Simulation summary

formula; space group; theory; result
K₃LiMg₂Cl₈ (potassium lithium magnesium chloride); P3̄m1; r2SCAN+rVV10; "unit cell volume 373.8 Å³; number of formula units Z 1; volume per atom 26.70 Å³"
KNaSb₂O₆; R3̄; r²SCAN; "unit cell volume (hexagonal axes) 850.2 Å³; number of formula units Z 6"
WMo₃Te₈ (tungsten molybdenum telluride); Imm2; r2SCAN+rVV10; volume of the unit cell (24 atoms) 619.1 Å³
Cu8Pt3; C2/m; GGA-PBEsol; cell volume V (Z = 2) 274.3 Å³
BiAlO3; Pcca; GGA-PBEsol; cell volume (Z = 4) 264.7 Å³
L12 NbRu₃; Pm3̄m; GGA-PBEsol; unit cell volume (Z = 1) 57.07 Å³
Ba₂HgTeO₆; Fm3̄m; PET-OMat-S (machine-learned potential); "conventional cell volume 630.9 Å³; number of formula units Z 4"
WC-type NbN; P-6m2; r²SCAN; volume of the conventional unit cell (2 atoms) 21.72 Å³
K₃NbSe₄ (potassium niobium selenide); I4̄3m; HSE; cell volume (Z = 2) 529.4 Å³
SbAsTe₃; C2/m; r2SCAN+rVV10; "cell volume V 629.0 Å³; number of formula units Z 4"
HfTiN₂Br₂; P2₁/m; optB88-vdW; "conventional cell volume 238.5 Å³; number of atoms in the cell 12"
intermetallic NbIn; P4/nmm; r²SCAN; "unit cell volume 80.92 Å³; number of formula units Z 2"
BeZnAsI; P21/m; r2SCAN+rVV10; "unit cell volume 186.2 Å³; number of atoms in the cell 8"
Na₂In₂GeSe₆; Cc; r2SCAN+rVV10; volume of the conventional unit cell (44 atoms) 1250 Å³
intermetallic Rh₃Cu₄; I4/mmm; GGA-PBEsol; volume of the unit cell (Z = 2) 173.3 Å³
HgO₂ (mercury oxide); Pa3̄; PBE+D3(BJ); "unit cell volume 173.2 Å³; number of formula units Z 4"